First-principles data

[r²SCAN shifted to the HSE06 gap] DyAgSe2 (P212121) (remark: 4f levels left out): calculated onset above band gap = 0.64 eV, onset of direct absorption at 10 per μm = 2.98 eV, direct absorption at 589 nm = 0.052 per μm, efficiency of an ideal solar cell 0.5 μm thick by direct absorption = 9.8 %
[r²SCAN shifted to the HSE06 gap + spin-orbit coupling] orthorhombic bismuth zirconium sulfide (Bi₂ZrS₅) (Cmcm): calculated onset above band gap = 0.20 eV, onset of direct absorption at 10 per μm = 1.94 eV, direct absorption at 589 nm = 16 per μm, efficiency of an ideal solar cell 0.5 μm thick by direct absorption = 24.6 %